Ba₂CoB₂O₆ (space group R3̄m, no. 166) was studied in PBEsol+SOC, where its net magnetic moment equals 0.27 μB per atom.
Within r²SCAN, NaIr₄Sb₁₂ (space group Im3̄, no. 204) is found to have a net magnetic moment of 0.00 μB per atom.
SrCoF₆ (space group R3̄m, no. 166) was studied in r²SCAN, where its net magnetic moment equals 0.62 μB per atom.
ZnTeO₄ (space group P4/m, no. 83) was studied in r²SCAN, where its net magnetic moment equals 0.00 μB per atom.
Within r2SCAN+U, ZnNi₂ZrO₅ (space group P2₁/c, no. 14) (remark: the magnetic order is undecided) is found to have a net magnetic moment of 0.22 μB per atom.
SrLa₂Ni (space group C2/m, no. 12) was studied in r²SCAN, where its net magnetic moment equals 0.00 μB per atom.
Within MGGAC, MnS (space group I-4m2) is found to have a net magnetic moment of 0.00 μB per atom.
Within GGA-PBEsol, Co₄Ni (space group I4/m, no. 87) is found to have a net magnetic moment of 1.41 μB per atom.
CrRuIrGa (space group F4̄3m, no. 216) was studied in r²SCAN, where its net magnetic moment equals 0.00 μB per atom.
Within r²SCAN, Y₃Zn₃Ga (space group Imm2, no. 44) is found to have a net magnetic moment of 0.15 μB per atom.
Rb₃CePu₂Se₆ (space group C2/m, no. 12) was studied in r2SCAN+rVV10, where its net magnetic moment equals 0.92 μB per atom.
Within r2SCAN+rVV10, Cu4AlP2 (space group Amm2) is found to have a net magnetic moment of 0.00 μB per atom.
ZnNi₃O₅ (space group Pbcm, no. 57) was studied in r2SCAN+U (remark: the magnetic order is undecided), where its net magnetic moment equals 0.44 μB per atom.
CoAsO₄ (space group I4₁md, no. 109) was studied in r2SCAN+U, where its net magnetic moment equals 0.00 μB per atom.
CuV2S4 (space group Fd-3m) was studied in r2SCAN0, where its net magnetic moment equals 0.43 μB per atom.
Sr₅TaN₅ (space group Pbcm, no. 57) was studied in r²SCAN, where its net magnetic moment equals 0.00 μB per atom.
Within r²SCAN, GeRu₂O₅ (space group Pmn2₁, no. 31) is found to have a net magnetic moment of 0.04 μB per atom.
α-BaCu₂Se₂ was studied in r2SCAN+rVV10, where its net magnetic moment equals 0.00 μB per atom.
Within r2SCAN+rVV10, AgHg₂GaSe₄ (space group Cm, no. 8) is found to have a net magnetic moment of 0.00 μB per atom.
Within r²SCAN, Mo2CoNi6 (space group C2/m) is found to have a net magnetic moment of 0.00 μB per atom.
Within r²SCAN, pyrochlore KOs₂O₆ is found to have a net magnetic moment of 0.00 μB per atom.
Within r2SCAN+U, Sr₃Fe₂O₅ (space group Immm, no. 71) is found to have a net magnetic moment of 0.00 μB per atom.
Ca₃La₃In₂ (space group R3̄m, no. 166) was studied in r²SCAN, where its net magnetic moment equals 0.00 μB per atom.
Within r2SCAN+U, Na₂LiNpCl₈ (space group P2/m, no. 10) is found to have a net magnetic moment of 0.17 μB per atom.
MnPt₂Ni₃ (space group Pmmm, no. 47) (pressurized to 4 GPa) was studied in GGA-PBEsol (remark: doubtful: two programs disagree under PBEsol), where its net magnetic moment equals 0.70 μB per atom.
Within GGA-PBEsol, NbFe₄ (space group I4/mmm, no. 139) is found to have a net magnetic moment of 1.59 μB per atom.
Within r2SCAN+rVV10, Sr₄Se₃ (space group R3̄m, no. 166) is found to have a net magnetic moment of 0.00 μB per atom.
ZnVN2 (space group I-42d) was studied in r²SCAN, where its net magnetic moment equals 0.25 μB per atom.
Ti₃Pd₂Cu₂As₄ (space group Pm, no. 6) was studied in r²SCAN, where its net magnetic moment equals 0.00 μB per atom.
Within r2SCAN+U+rVV10, Fe₂H₂Br₇ (space group P1, no. 1) is found to have a net magnetic moment of 0.00 μB per atom.
Within r²SCAN, K₂TiTaS₄ (space group P6₃/mmc, no. 194) (remark: the magnetic order is undecided) is found to have a net magnetic moment of 0.00 μB per atom.
LiNb₂O₄ (space group P3̄m1, no. 164) was studied in r²SCAN, where its net magnetic moment equals 0.00 μB per atom.